First-principles data

- cubic CsEuCl$_3$ (space group Pm$\bar{3}$m): r²SCAN+rVV10 cell volume per atom 34.8 A^3/atom
- cubic La$_5$Ru$_3$Ge$_2$ (space group I2$_1$3): r2SCAN meta-GGA electric field gradient V$_{zz}$ at Ru 14.8 ×10²¹ V/m², asymmetry parameter η of the Ru EFG tensor 0.93, magnitude of e²qQ/h at the Ru site 165 MHz, highest-frequency Ru NQR line 44.0 MHz, electric field gradient V$_{zz}$ at Ge 1.37 ×10²¹ V/m², asymmetry parameter η of the Ge EFG tensor 0.00
- hexagonal Y$_3$Ir$_2$PtZn$_3$ (space group P$\bar{6}$2m): r2SCAN meta-GGA N(E$_F$) with SOC 0.56 per eV per atom, cohesive energy with SOC 4.65 eV atom⁻¹
- KCaP3O9 (space group P-6c2), K migration by the interstitial mechanism, charge: 1, path: the easiest that leads in all three directions: r²SCAN on a learned potential's paths activation energy for migration in all three dimensions 1.44 eV
- tetragonal Ta$_2$Co (space group I4/mcm): r2SCAN meta-GGA one-dimensional r.m.s. amplitude of vibration of tantalum atoms at 0 K 0.029 Å, one-dimensional r.m.s. amplitude of vibration of cobalt atoms at 0 K 0.038 Å
- K2PbThS4 (space group P2/m): r²SCAN+rVV10 shortest Th–S bond length 2.76 Å, shortest Pb–S bond length 2.97 Å, shortest K–S bond length 3.13 Å
- ScAlN$_2$(010) [wurtzite (10-10)]/PbSe(100) junction: r²SCAN+rVV10 ideal work of separation (W$_{sep}$) 1.21 J/m², shortest film–substrate distance 2.39 Å, interfacial dipole energy -1.33 eV
- cubic Cs$_2$CaPuO$_6$ (space group Fm$\bar{3}$m): r²SCAN shifted to the HSE06 gap+SOC RI (long-wavelength limit) 2.12, high-frequency dielectric constant ε$_∞$ 4.48, refractive index at 589 nm 2.24, photon energy at which the direct absorption coefficient reaches 1 μm⁻¹ 2.03 eV, calculated absorption threshold measured from the band-gap energy 0.00 eV, photon energy at which the direct absorption coefficient reaches 10 μm⁻¹ 3.72 eV